DFT results

Q: What does DFT-HSE06 give for barium iridium zinc oxide (Ba2IrZnO6) (space group #225) (remark: not the ground state)?
A: The conventional cell volume is 528.9 Å³ and the number of formula units Z is 4.

Task: estimate the PET-OMAD-S (machine-learned potential) result for cubic perovskite NaZnF3.
Answer: unit cell volume 63.68 Å³ and number of atoms in the cell 5